Formula; Space group; Theory; Remark; Highest-frequency Γ mode without LO–TO splitting [cm⁻¹]
Cr2SrBa2O8; No. 1; r²SCAN+U; "has imaginary modes; without LO-TO splitting"; 861